AlB2N3 in Amm2 | LDA | cell volume V 227.2 Å³ | number of atoms in the cell 24 | volume per atom 9.468 Å³
platinum cobalt iridium silicide Pt2CoIrSi8 in R3m | PET-OMat-S (machine-learned potential) | unit-cell volume (hexagonal axes) 549.2 Å³ | number of formula units Z 3 | volume per atom 15.26 Å³
niobium cobalt silicide NbCoSi in F-43m | BEEF-vdW | cell volume 178.5 Å³ | number of formula units Z 4
intermetallic AgIn8Bi2 in C2/m | PBEsol | cell volume 568.8 Å³ | number of atoms in the cell 22
WFeCoSi in F-43m | r²SCAN | unit cell volume (16 atoms) 192.9 Å³ | volume per atom 12.05 Å³
thallium mercury vanadium bromide TlHgV2Br8 in P1 | r²SCAN+U+rVV10 | unit cell volume 393.7 Å³ | number of formula units Z 1
cassiterite (tin dioxide) | r²SCAN | cell volume V 72.66 Å³ | number of formula units Z 2
rock-salt MgS in Fm-3m | PBE+D3(BJ) | cell volume V 140.4 Å³ | number of atoms in the cell 8 | volume per atom 17.56 Å³
niobium molybdenum selenide NbMoSe4 in Cmm2 | SCAN+rVV10 | cell volume V (12 atoms) 257.8 Å³
Al4NPAs2 in Amm2 | HSE06 | unit cell volume 297.1 Å³ | number of atoms in the cell 16
intermetallic Ti3Ir2Pd in P4/mmm | r²SCAN | unit cell volume 90.51 Å³ | number of atoms in the cell 6
intermetallic La11Fe4Ga9 in Cmmm | r²SCAN | volume of the conventional unit cell 1182 Å³ | number of atoms in the cell 48
cubic rubidium niobate | r²SCAN | unit cell volume (5 atoms) 65.95 Å³ | volume per atom 13.19 Å³
CuWO2(AsO4) in Pnma | r²SCAN | unit cell volume (Z = 4) 517.7 Å³
In2TeSe in R3m | PET-OMat-S+D3(BJ) (machine-learned potential) | cell volume V (hexagonal axes) 387.7 Å³ | number of atoms in the cell 12 | volume per atom 32.31 Å³
thallium copper thorium telluride TlCuThTe3 in Cmcm | r²SCAN+rVV10 | unit-cell volume (Z = 4) 762.5 Å³